formula  symmetry  system  method  remark  Ea(H₂(g) dissociative adsorption, r2SCAN) [eV]  TS energy for H₂ bond scission calculated with the r2SCAN meta-GGA [eV]
GaCa₃O  Pm3̄m  (100) face  DFT (r2SCAN)  on the Ca2O side of (100), nearest to Ca  0.245  0.25